crystal & space group & case & functional & remark & result & expt. \\
\hline
La4RuIr & Cmmm & - & DFT (PBEsol) & - & N(E) within ~0.2 eV of EF 0.676 states/eV per atom; polarization-averaged intraband plasma energy 2.679 eV; direction-averaged resistivity scaling figure of merit (ρ0λ) 25.27 10⁻¹⁶ Ω m² & - \\
rock-salt CaO & Fm-3m & -1% biaxial strain in the (111) plane & HSE06 hybrid DFT & - & theoretical band gap 5.23 eV & unstrained CaO (Fm-3m): band gap = 7.0 eV \\
yttrium(III) selenide & R-3c & on the lattice of La2Se3 & r2SCAN meta-GGA & - & static dielectric constant ε0 25.4 & - \\
LiCuSO5H & P21/m & - & r2SCAN+U & - & volume per atom 11.1 A^3/atom & - \\
VLiSe2 & R3m & - & HSE06 hybrid DFT & - & E_form -1.03 eV/atom & - \\
LuPd gate on amorphous Al2O3 & - & - & r2SCAN with HSE06 band edges & a learned potential made the glass; doubtful & p-SBH 4.76 eV & - \\
HgBaSe2 & Pmc21 & - & r2SCAN+rVV10 & - & shortest Hg–Se distance 2.48 angstrom; shortest Ba–Se distance 3.28 angstrom & - \\
TaGaBa4O8 & Cmmm & - & HSE06 hybrid DFT & - & theoretical minimum vertical gap between the valence and conduction bands 4.84 eV; theoretical band gap with SOC 4.80 eV; theoretical direct gap Eg,dir with spin-orbit coupling included 4.80 eV & - \\
C14H24Cu2O22 & P-1 & - & r2SCAN+rVV10 shifted to the HSE06 gap & - & static refractive index n(0) 1.62; high-frequency dielectric constant 2.62; refractive index at 589 nm 1.63; Δn (long-wavelength limit) 0.136; birefringence Δn at 589 nm 0.146; Abbe number 58 & - \\
Mg2TiIn4 & I4/mmm & - & r2SCAN meta-GGA & - & orbital-resolved DOS at EF for Ti 3d (eV⁻¹ per Ti atom) 0.66; orbital-resolved DOS at EF for In 5s (eV⁻¹ per In atom) 0.028; orbital-resolved DOS at EF for In 5p (eV⁻¹ per In atom) 0.26 & - \\
Au2CuPt3 & P-3m1 & - & r2SCAN meta-GGA & - & stiffness matrix element C11 329 GPa; stiffness matrix element C12 165 GPa; stiffness matrix element C13 160 GPa; stiffness matrix element C33 283 GPa; stiffness matrix element C44 31.1 GPa; stiffness matrix element C14 10.9 GPa & - \\
AuMgYO3 & P21/c & - & r2SCAN meta-GGA & - & E_form -2.55 eV/atom & - \\
perovskite TiYO3 & Pnma & - & LAK & - & isotropic shear modulus 76.6 GPa; E_iso 202 GPa; isotropic Poisson ratio ν 0.320; single-crystal elastic constant C11 305 GPa; single-crystal elastic constant C12 155 GPa; single-crystal elastic constant C13 156 GPa & - \\
Ta2HfGaN2 & P63/mmc & - & r2SCAN meta-GGA & - & reflectance at a wavelength of 450 nm 64 %; reflectance at a wavelength of 550 nm 57 %; reflectance at a wavelength of 633 nm 57 %; reflectance at a wavelength of 650 nm 56 % & - \\
VAg3NaSe4 & P-43m & - & r2SCAN+SOC & - & local orbital moment on Ag for spin quantisation along the a axis 0.002 Bohr magnetons; local orbital moment on V for spin quantisation along the a axis -0.028 Bohr magnetons & - \\
RuFeV2 & Pmma & 4 + 4 superlattice & r2SCAN meta-GGA & doubtful & magnetic moment 0.36 μ_B/atom & - \\